| Formula | Symmetry | System | Theory | Remark | Result |
|---|---|---|---|---|---|
| Gd₂NBr₃ | P-1 | evaluated at temperature T = 600 K | r²SCAN+rVV10 | - | median velocity of phonons carrying heat along the best-conducting direction 1.8 km s⁻¹; median τ_ph (heat carriers, highest-κ direction) 1.2 ps |
| ScGaAlN₃ | Imm2 | - | DFT-PBEsol | - | static dielectric constant 50.8 |
| Ba₂TaWO₆ | Fm-3m | evaluated at temperature T = 600 K | r²SCAN+U | - | median mean free path (MFP) of heat-conducting phonons 10 nm; thermal-conductivity-weighted median phonon group velocity 2.8 km s⁻¹; κ-weighted median phonon relaxation time 4.1 ps |
| Ti₄Ni₂Ga₅ | P2/m | - | DFT-r2SCAN | - | plasma energy ħω_p 2.57 eV; Fermi velocity v_F (rms) 2.96 ×10⁵ m/s; figure of merit ρ_0λ 24.0 ×10⁻¹⁶ Ω m²; smallest principal plasma frequency 1.73 eV; Drude plasma energy (maximum over directions) 3.59 eV; resistivity scaling figure of merit ρλ for the best axis 13.0 ×10⁻¹⁶ Ω m² |
| LaScAg2Cd2P4 | P3m1 | - | DFT-PBEsol | - | harmonic average of the effective mass of holes over crystal directions 0.176 m_0 |
| Hf₂NbIn | P4/mmm | - | DFT-r2SCAN | - | elastic constant C11 154 GPa; elastic constant C12 111 GPa; elastic constant C13 91.4 GPa; elastic constant C33 145 GPa; elastic constant C44 80.2 GPa; elastic constant C66 68.0 GPa |
| GaAlS₃ | Cc | - | r²SCAN+rVV10 | - | shear modulus of elasticity 27 GPa; Young's modulus of elasticity 67 GPa |
| FeCoSn₄ | I422 | - | DFT-r2SCAN | - | d ln M/d ln V 1.64; bulk modulus 81.4 GPa |
| SrPdFeSb₂ | F222 | - | DFT-r2SCAN | - | magnetization M 0.00 μB/atom |
| Rb₄BeSb₂ | R-3m | - | r²SCAN+rVV10 | - | DOS effective mass m_d* of the conduction band 0.28 m_0; conduction band effective density of states N_c at 300 K 3.8e+18 cm^-3; CB1–CB2 separation 1.23 eV; hole eff. mass 3.3 m_0; valence-band density-of-states effective mass 8.3 m_0; valence band effective density of states N_v at 300 K 6e+20 cm^-3 |
| CaOsRuO6 | P312 | on the lattice of SrOsRuO6 | DFT-r2SCAN | doubtful: the cells may be in different spin or electronic states, so their differences needn't come from the stated change; without LO-TO splitting | maximum zone-center phonon frequency (no LO-TO splitting) 622 cm-1 |
| HgZn4Te5 | P3m1 | - | MACE-MPA-0 (machine-learned potential) | - | lowest optical-branch frequency at the BZ center (negative for an imaginary mode) 14.56 cm-1 |
| RbPbBr₃ | Cmcm | - | DFT-HSE06 | - | calculated minimum direct band gap 3.64 eV; bandgap calculated with spin–orbit coupling (SOC) 2.75 eV; calculated min. direct gap (incl. SOC) 2.82 eV |
| KInGe2O6 | C2/c | P substituting for O (site 2 of 3), 1 in 24 | DFT-r2SCAN | - | length of lattice vector a 10.41 Å; length of lattice vector b 9.558 Å; unit-cell parameter c 5.775 Å; average distance from the impurity site to the 2 nearest atoms 2.239 Å; relative variation of the volume per atom 2.759 % |
| CaZnSiGeN₄ | I-4 | +2% biaxial (001) strain at constant perpendicular cell length | DFT-r2SCAN | - | calculated lowest direct band-gap energy E_dir 2.656 eV |
| RbClF₄ | I4/mcm | - | r²SCAN + spin-orbit coupling | - | VB spin splitting 0.00 meV; coefficient α of the SOC-induced valence-band spin splitting 0.00 eV Å; conduction band spin-splitting energy 0.00 meV; conduction-band spin-splitting coefficient α 0.00 eV Å |
| Sc₂Ir₃PtSi₄ | P-4m2 | - | DFT-r2SCAN | - | electric field gradient V_zz at Sc 3.06 ×10²¹ V/m²; (V_xx − V_yy)/V_zz at the Sc site 0.11; absolute value of eQV_zz/h at the scandium nucleus 16.3 MHz; maximum scandium nuclear quadrupole resonance (NQR) frequency 3.49 MHz |
| F-43m CdTe(110) on Fm-3m CaF2(110), fit 2 | - | - | r²SCAN+rVV10 with HSE06 band edges | - | band offset VBM(CdTe) − VBM(CaF₂) 4.23 eV; band offset CBM(CdTe) − CBM(CaF₂) -3.97 eV |
| α-quartz SiO₂ | P3₂21 | complex of fluorine at the oxygen position and fluorine at the oxygen position | DFT-HSE06 | - | binding energy E_b (Fermi level at the valence band maximum, positive = bound) -0.59 eV; binding energy E_b (Fermi level in the middle of the gap, positive = bound) 0.45 eV; binding energy E_b (Fermi level at the conduction band minimum, positive = bound) -0.82 eV |
| BaMg₇Al₅ | Imm2 | - | DFT-r2SCAN | - | mean net atomic charge of Ba from Bader analysis 0.98 e; mean net atomic charge of Al from Bader analysis -1.76 e |
| V₆RuCo | Pm-3 | - | PET-OMat-S (machine-learned potential) | without LO-TO splitting | maximum zone-center phonon frequency (no LO-TO splitting) 349 cm-1 |
| NiAgAu₂In₂ | P3m1 | - | HSEsol | - | density of electronic states g(E) within roughly 0.2 eV on either side of the Fermi level 0.239 states/eV per atom |
| Mg₃RhCu₂ | P4/mmm | - | DFT-r2SCAN | - | shear modulus of elasticity 46.7 GPa; Young's modulus of elasticity 119 GPa; Poisson ratio 0.28; crystal density 5.56 g/cm3; bulk modulus 88.7 GPa; universal elastic anisotropy index 1.5 |
| (10-11) Ti₂CO surface | R3m | top layer Ti, then C | DFT-r2SCAN | - | E_vac − E_F 3.55 eV |
| CaIrPdSn₂ | P4/nmm | - | DFT-r2SCAN | - | Re(ε) at 633 nm -9.2; imaginary part of the dielectric constant at a wavelength of 633 nm 9.5 |
| Zn2SiO4-III | Pnma | N on O's site, site 4c at 0.06 0.25 0.24 | r²SCAN with HSE06 band edges | - | (0/+1) charge transition level above the VBM 0.17 eV; donor ionization energy (0/+1) 4.53 eV; acceptor ionization energy (-1/0) 3.04 eV; (-1/0) charge transition level below the CBM 1.67 eV |
| CsBaTaS₄ | P2₁/m | - | r²SCAN+rVV10 | - | hull distance 22 meV atom⁻¹; cohesive energy E_c 5.12 eV/atom; crystal density 4.26 g/cm3; ΔH_f (incl. SOC) -1.736 eV/atom |
| CuGa₅Se₈ | P-42m | - | DFT-r2SCAN | - | incompressibility 46 GPa |
| C₁₈H₁₂Lu₂O₁₄ | P-1 | oxygen-site vacancy, lattice site 2i, frac. coords [0.36, 0.55, 0.33] | r²SCAN+rVV10 with HSE06 band edges | - | (0/+2) charge transition level above the VBM 1.69 eV; (0/+2) charge transition level below the CBM 2.63 eV |
| MoIr5Al4 | P4/mmm | (101) surface, 5.7 Å film | DFT-r2SCAN | - | average nearest-neighbor distance 2.481 Å; distance between the top and bottom atomic planes of the slab 5.538 Å; minimum interatomic distance 2.436 Å |
| MgTi₂O₅ | Cmcm | in the MgCr₂O₅ lattice | DFT-r2SCAN | - | lowest optical-branch frequency at the BZ center (negative for an imaginary mode) -148.0 cm-1 |
| Tl₅At₂Cl₃ | C2/m | - | r²SCAN+rVV10 | - | electric field gradient V_zz at At 4.61 ×10²¹ V/m²; (V_xx − V_yy)/V_zz at the At site 0.52 |